Simulation summary

With r²SCAN+U, we obtain for monoclinic Na<sub>4</sub>CaFe<sub>4</sub>(PO<sub>4</sub>)<sub>6</sub> in C2 a principal EFG component V<sub>zz</sub> at the Ca site of 2.67 ×10²¹ V/m², an EFG asymmetry parameter η at the Ca site of 0.77, a magnitude of the Ca quadrupole coupling constant of 2.64 MHz and a highest Ca NQR frequency of 0.530 MHz. Calculations on Hf2Zr3Rh in Cmmm with r2SCAN yield a principal EFG component V<sub>zz</sub> at the Hf site of 12.7 ×10²¹ V/m², an EFG asymmetry parameter η at the Hf site of 0.11, a magnitude of the Hf quadrupole coupling constant of 1035 MHz, a highest Hf NQR frequency of 222 MHz, a principal EFG component V<sub>zz</sub> at the Rh site of -6.82 ×10²¹ V/m² and an EFG asymmetry parameter η at the Rh site of 0.25. With r2SCAN, we obtain for SrRhAsO6 in P312 a principal EFG component V<sub>zz</sub> at the Sr site of -5.43 ×10²¹ V/m², an EFG asymmetry parameter η at the Sr site of 0.00, a magnitude of the Sr quadrupole coupling constant of 40.1 MHz, a highest Sr NQR frequency of 6.68 MHz, a principal EFG component V<sub>zz</sub> at the Rh site of -15.6 ×10²¹ V/m² and an EFG asymmetry parameter η at the Rh site of 0.00. With r²SCAN+U, we obtain for triclinic K<sub>4</sub>YPu<sub>3</sub>O<sub>12</sub> in P-1 a principal EFG component V<sub>zz</sub> at the Y site of 2.10 ×10²¹ V/m² and an EFG asymmetry parameter η at the Y site of 0.88. Calculations on perovskite CdVO<sub>3</sub> in Pnma with r²SCAN+U yield a principal EFG component V<sub>zz</sub> at the Cd site of -6.23 ×10²¹ V/m², an EFG asymmetry parameter η at the Cd site of 0.41, a principal EFG component V<sub>zz</sub> at the V site of -3.23 ×10²¹ V/m², an EFG asymmetry parameter η at the V site of 0.73, a magnitude of the V quadrupole coupling constant of 4.06 MHz and a highest V NQR frequency of 0.821 MHz. With r2SCAN, we obtain for NiSnAs in P21/c a principal EFG component V<sub>zz</sub> at the Ni site of -2.60 ×10²¹ V/m², an EFG asymmetry parameter η at the Ni site of 0.30, a magnitude of the Ni quadrupole coupling constant of 10.2 MHz, a highest Ni NQR frequency of 5.16 MHz, a principal EFG component V<sub>zz</sub> at the Sn site of -9.23 ×10²¹ V/m² and an EFG asymmetry parameter η at the Sn site of 0.46. With r2SCAN, we obtain for orthorhombic ordered Hf<sub>0.75</sub>Ti<sub>0.25</sub>Ru in Pmmm a principal EFG component V<sub>zz</sub> at the Ti site of -0.51 ×10²¹ V/m², an EFG asymmetry parameter η at the Ti site of 0.38, a magnitude of the Ti quadrupole coupling constant of 3.05 MHz and a highest Ti NQR frequency of 0.644 MHz. With r²SCAN+U+rVV10, we obtain for triclinic TlBaFe<sub>2</sub>Br<sub>8</sub> in P1 a principal EFG component V<sub>zz</sub> at the Tl site of -5.63 ×10²¹ V/m², an EFG asymmetry parameter η at the Tl site of 0.75, a principal EFG component V<sub>zz</sub> at the Ba site of 4.97 ×10²¹ V/m², an EFG asymmetry parameter η at the Ba site of 0.39, a magnitude of the Ba quadrupole coupling constant of 28.4 MHz and a highest Ba NQR frequency of 14.5 MHz. Calculations on tetragonal ordered Ag<sub>2</sub>Se<sub>0.5</sub>S<sub>0.5</sub> in I4<sub>1</sub>md with r²SCAN+rVV10 yield a principal EFG component V<sub>zz</sub> at the Se site of 13.7 ×10²¹ V/m², an EFG asymmetry parameter η at the Se site of 0.01, a principal EFG component V<sub>zz</sub> at the S site of 8.07 ×10²¹ V/m², an EFG asymmetry parameter η at the S site of 0.10, a magnitude of the S quadrupole coupling constant of 13.5 MHz and a highest S NQR frequency of 6.78 MHz. With r2SCAN, we obtain for tetragonal Ce<sub>2</sub>RhIn<sub>8</sub> in P4/mmm a principal EFG component V<sub>zz</sub> at the Rh site of -1.59 ×10²¹ V/m² and an EFG asymmetry parameter η at the Rh site of 0.00. Calculations on orthorhombic Ca<sub>2</sub>AgGe<sub>3</sub> in Fmmm with r2SCAN yield a principal EFG component V<sub>zz</sub> at the Ag site of 11.0 ×10²¹ V/m² and an EFG asymmetry parameter η at the Ag site of 0.04. Calculations on BaRhV2O8 in P-3 with r2SCAN yield a principal EFG component V<sub>zz</sub> at the V site of 1.65 ×10²¹ V/m², an EFG asymmetry parameter η at the V site of 0.00, a magnitude of the V quadrupole coupling constant of 2.07 MHz and a highest V NQR frequency of 0.445 MHz. With r2SCAN, we obtain for tetragonal CaCo<sub>2</sub>AsP in I4mm a principal EFG component V<sub>zz</sub> at the P site of 6.40 ×10²¹ V/m² and an EFG asymmetry parameter η at the P site of 0.00. Calculations on monoclinic Rb<sub>2</sub>KEuF<sub>6</sub> in P2<sub>1</sub>/c with r2SCAN yield a principal EFG component V<sub>zz</sub> at the Rb site of -2.82 ×10²¹ V/m², an EFG asymmetry parameter η at the Rb site of 0.70, a magnitude of the Rb quadrupole coupling constant of 9.10 MHz, a highest Rb NQR frequency of 4.91 MHz, a principal EFG component V<sub>zz</sub> at the K site of -0.64 ×10²¹ V/m² and an EFG asymmetry parameter η at the K site of 0.36. Calculations on Cu2MnAlSe4 in I-4, No. 82 with r2SCAN yield a principal EFG component V<sub>zz</sub> at the Mn site of -0.76 ×10²¹ V/m², an EFG asymmetry parameter η at the Mn site of 0.00, a magnitude of the Mn quadrupole coupling constant of 6.07 MHz, a highest Mn NQR frequency of 1.82 MHz, a principal EFG component V<sub>zz</sub> at the Al site of 0.02 ×10²¹ V/m² and a principal EFG component V<sub>zz</sub> at the Se site of 6.58 ×10²¹ V/m². Calculations on tetragonal Zr<sub>6</sub>AgAu in I4/mmm with r2SCAN yield a principal EFG component V<sub>zz</sub> at the Ag site of -5.89 ×10²¹ V/m² and an EFG asymmetry parameter η at the Ag site of 0.00.